DFT results

Formula, Symmetry, Method, Daylight through a 10 nm film [%], Width of hyperbolic range [eV], Mean interband ε2 from 800 to 2500 nm
Ba2SbO2Se2, I4/mmm, DFT (r2SCAN), 73, 0.71, 0.01
OsAgAc2O8, P-1, DFT (r2SCAN), 43, 0.64, 1.3
SrCu2Ga, Pmmn, DFT (r2SCAN), 41, 0.21, 29
Y5ON4, Immm, DFT (r2SCAN), 94, 0.00, 2.8
Y6SbSe5, C2/m, r²SCAN+rVV10, 79, 0.00, 16
TaTi2Zr3N6, C2/m, DFT (r2SCAN), 55, 0.00, 18
Mo2Ba2N5, C2/m, DFT (r2SCAN), 59, 0.59, 1.4
TlCs2TeSe, P21/m, r²SCAN+rVV10, 78, 1.25, 0.62
ZrSbS4, C2/m, r²SCAN+rVV10, 46, 0.65, 0.66